Calculated properties

TaTiC₂ in #115, same cell size and shape as TaSiC₂ / DFT (PBE) / density of states within about 0.2 eV of the Fermi level: 0.345 states/eV per atom / mean Fermi velocity: 5.533 10⁵ m/s
RuTi in Pm-3m, on the lattice of RuAl / DFT (PBEsol) / density of states within about 0.2 eV of the Fermi level: 0.261 states/eV per atom / mean Fermi velocity: 7.457 10⁵ m/s / shear modulus (Hill average): 139.1 GPa / Young's modulus (Hill average): 363.1 GPa / elastic constant C11: 557.9 GPa / elastic constant C12: 187.6 GPa